Simulation summary

Calculations on MgAg5Ga2 (space group I4/mmm) with DFT-r2SCAN yield a volume of the unit cell (Z = 2) of 273.6 Å³.

Calculations on zinc blende AlAs with DFT-r2SCAN yield a unit cell volume of 182.9 Å³ and a number of formula units Z of 4.

Calculations on HfZr₃V₄N₄ (space group I4mm) with DFT-PBEsol yield a unit cell volume of 297.9 Å³, a number of atoms in the cell of 24 and a volume per atom of 12.41 Å³.

With DFT-r2SCAN, we obtain for L10 CoNi (space group P4/mmm) a volume of the conventional unit cell (2 atoms) of 21.24 Å³ and a volume per atom of 10.62 Å³.

Calculations on Cd₂Hg₃STe₄ (space group Cm) with Stillinger-Weber (force field) yield a volume of the unit cell of 636.5 Å³ and a number of formula units Z of 2.

Calculations on CdGaAsS (space group R3m) with PET-MAD-S 1.6 (machine-learned potential) yield a cell volume (hexagonal axes) of 288.1 Å³ and a number of formula units Z of 3.

Calculations on Ta₃NbCo₄Ge₄ (space group P-43m) with DFT-HSE06 yield a cell volume V (12 atoms) of 179.7 Å³.

Calculations on Sc₂SCl₂ (space group R-3m) with DFT-r2SCAN yield a cell volume V (hexagonal axes, 15 atoms) of 321.4 Å³ and a volume per atom of 21.43 Å³.

With DFT-r2SCAN, we obtain for LaZrS₃ (space group Pnma) a conventional cell volume (20 atoms) of 435.4 Å³.

With DFT-r2SCAN, we obtain for ZrTi₂VN₄ (space group R3m) a cell volume V (hexagonal axes, Z = 3) of 237.6 Å³.

With WC, we obtain for rock-salt GaN (space group Fm-3m) a cell volume V of 76.68 Å³ and a number of atoms in the cell of 8.

With SevenNet-l3i5 (machine-learned potential), we obtain for KSr2O6I (space group R-3) a unit cell volume (hexagonal axes, 30 atoms) of 486.3 Å³.

Calculations on Pt₃PbGe₂ (space group Cmcm) with DFT-r2SCAN yield a unit cell volume (Z = 4) of 452.6 Å³.

Calculations on MgY₂Ag (space group P4/mmm) with DFT-r2SCAN yield a unit cell volume of 102.6 Å³ and a number of atoms in the cell of 4.

Calculations on Zn₅S₂Se₂Te (space group R3m) with Stillinger-Weber (force field) yield a unit cell volume (hexagonal axes) of 687.1 Å³ and a number of atoms in the cell of 30.

With DFT-HSE06, we obtain for SrBaCu₂As₂ (space group P-3m1) a unit cell volume of 143.5 Å³, a number of formula units Z of 1 and a volume per atom of 23.92 Å³.